{"compound": "Eu₂GeS₄", "space_group": "P2₁", "method": "DFT-HSE06", "high-frequency dielectric constant": 5.13, "real part of the refractive index": 2.26, "linear birefringence": 0.042, "reflectance R (hν < Eg)": 0.150, "electronic polarisability [Å³ per formula unit]": 23.8}
{"compound": "CaMn(HAsO₄)₂·2H₂O", "space_group": "P1̄", "method": "r²SCAN+U+rVV10 and HSE06", "high-frequency dielectric constant": 2.64, "lattice contribution to the permittivity ε_latt": 3.89, "real part of the refractive index": 1.63, "linear birefringence": 0.030, "reflectance R (hν < Eg)": 0.057, "electronic polarisability [Å³ per formula unit]": 18.1, "measured": "refractive index = 1.618 (fluckite, at 589 nm, least principal value)"}